* Ta4TiN5 [P-6m2]: DFT-r2SCAN volume of the unit cell (10 atoms) 105.7 Å³
* Na3 Sn1 [Immm]: DFT-r2SCAN unit cell volume (8 atoms) 220.6 Å³
* Cd2 Ta3 [I4/mmm]: DFT-PBEsol cell volume 187.5 Å³, number of atoms in the cell 10, volume per atom 18.75 Å³
* Au1 Li3 S2 [Ibam]: DFT-HSE06 unit-cell volume 410.2 Å³, number of formula units Z 4